Simulation summary

r2SCAN+D3(BJ) gives a sheet of BiIn3Te6 in P21/m (1 layer) a cleavage energy of 0.35 J m-2.
rVV10 gives an atomically thin sheet of monoclinic TiZrI₄ in Cm, no. 8 (2 monolayers) a cleavage energy of 0.34 J m-2.
PET-OMat-S+D3(BJ) (machine-learned potential) predicts that an atomically thin sheet of monoclinic Mo₂S₃Te in P2/m, no. 10 (3 monolayers) has a cleavage energy of 0.56 J m-2.